{"compound": "AgZnInF6", "space_group": "P-31c", "method": "r²SCAN shifted to the HSE06 gap", "refractive index extrapolated to infinite wavelength": 1.52, "electronic part of the relative permittivity (εel)": 2.32, "refractive index at 589 nm": 1.54, "birefringence in the long-wavelength limit": 0.020, "589 nm birefringence": 0.020, "Abbe no.": 52}
{"compound": "cubic TmTl(110) on cubic ThNiSn(110)", "method": "r²SCAN+rVV10", "shortest interatomic distance across the interface [Å]": 2.83, "interfacial dipole shift [eV]": 0.442}
{"compound": "Mg6AuIn2", "space_group": "P-62m", "method": "DFT-r2SCAN", "Au 5d contribution to N(EF) in states per eV per Au atom": 0.030, "In 5s contribution to N(EF) in states per eV per In atom": 0.044, "In 5p contribution to N(EF) in states per eV per In atom": 0.76}
{"compound": "Heusler Co2FeSi", "system": "uniaxially strained by -2.4% along [001]", "method": "MACE-MPA-0 (machine-learned potential)", "softest optical mode frequency at q = 0 (negative if unstable) [cm⁻¹]": 199.4}
{"compound": "Ba2Pd3In5", "space_group": "Ibam, orthorhombic", "system": "He_{i} center", "method": "DFT-r2SCAN", "binding energy of a single interstitial He atom [eV]": -1.02, "ΔV_rel(He_i) [Å3]": 6.9, "M_tot(host cell + one He atom) − M_tot(host cell) [μ_B]": 0.00}
{"compound": "Cu2SO4", "space_group": "Fddd", "method": "r²SCAN+rVV10", "O a-axis RMS displacement at 298 K [Å]": 0.147, "b-axis RMS displacement of O at 298 K [Å]": 0.094, "r.m.s. amplitude of thermal vibration of O along the c-axis at T = 298 K [Å]": 0.144}
{"compound": "Ba3Gd2MoO9", "space_group": "C2/c, monoclinic", "method": "DFT-r2SCAN", "distance to the convex hull [meV per atom]": 1, "E_coh [eV per atom]": 6.15, "ρ [g/cc]": 6.78}
{"compound": "Ag2AuSn", "space_group": "I-4m2, tetragonal", "method": "DFT-r2SCAN", "optical reflectivity R at 450 nm [%]": 68, "optical reflectivity R at 550 nm [%]": 65, "optical reflectivity R at 633 nm [%]": 68, "optical reflectivity R at 650 nm [%]": 68}